Calculated properties

- Si3Sb4 in Fd-3m: MS1 unit cell volume (Z = 8) 1449 Å³, volume per atom 25.87 Å³
- SnInNi2Co2Sb2 in Pmm2: SevenNet-0 (machine-learned potential) unit cell volume (8 atoms) 138.6 Å³
- V5Pt3 in P-4m2: DFT (r2SCAN) unit cell volume 112.0 Å³, number of atoms in the cell 8
- Co8Ni23Sn in P4/mmm: DFT (r2SCAN) conventional cell volume 349.4 Å³, number of atoms in the cell 32
- InAgHf4 in C2/m: DFT-PBE volume of the conventional unit cell 259.8 Å³, number of atoms in the cell 12, volume per atom 21.65 Å³
- IrMoGeSi in P4mm: hybrid DFT (HSE06) unit-cell volume 55.35 Å³, number of atoms in the cell 4, volume per atom 13.84 Å³
- AuKRbAs in Ama2: MACE-MPA-0 (machine-learned potential) cell volume V 518.2 Å³, number of formula units Z 4
- Mn3SnSeO8 in Fdd2: PBE+U unit cell volume 1463 Å³, number of atoms in the cell 104
- TiCdPr2O6 in Fm-3m: PET-OMat-S (machine-learned potential) unit cell volume (Z = 4) 543.7 Å³, volume per atom 13.59 Å³
- PbSnOs2V2Li2 in P-4m2: DFT-PBEsol cell volume V (8 atoms) 119.4 Å³
- TiPbO2S in P4/mmm: DFT-PBE unit cell volume 78.59 Å³, number of formula units Z 1, volume per atom 15.72 Å³
- SnBe8Si8Sb15 in C2: HSEsol cell volume 1524 Å³, number of formula units Z 2
- Li7SbO6 in R3: r2SCANh volume of the unit cell (hexagonal axes, Z = 3) 381.4 Å³
- Sn3InNi2 in P-4m2: r2SCAN+rVV10 cell volume (Z = 1) 117.0 Å³, volume per atom 19.51 Å³
- SnFe3Ba4O12 in Im-3: DFT (r2SCAN) conventional cell volume 515.6 Å³, number of atoms in the cell 40, volume per atom 12.89 Å³
- InPt2Sc in I-4m2: DFT-PBEsol unit-cell volume (8 atoms) 136.1 Å³
- Au3Mn in I4/mmm: DFT-PBE unit cell volume (8 atoms) 138.0 Å³
- ThN2 in C2/c: DFT (r2SCAN) cell volume 171.8 Å³, number of formula units Z 4, volume per atom 14.32 Å³
- SnInPd in F-43m: DFT (r2SCAN) unit cell volume 265.5 Å³, number of formula units Z 4
- Ca4Ag2ZnGa in R-3m: DFT-PBEsol volume of the unit cell (hexagonal axes) 573.3 Å³, number of formula units Z 3, volume per atom 23.89 Å³
- SrMn4O6 in P-4m2: PBE+U conventional cell volume (11 atoms) 134.2 Å³
- BeSrLiSi in Cmcm: r2SCAN+rVV10 unit cell volume (16 atoms) 334.2 Å³
- In3AlP4 in Pm: WC volume of the unit cell (8 atoms) 195.2 Å³, volume per atom 24.40 Å³
- VSbS3 in R-3: r2SCAN+rVV10 unit cell volume (hexagonal axes, 30 atoms) 664.5 Å³, volume per atom 22.15 Å³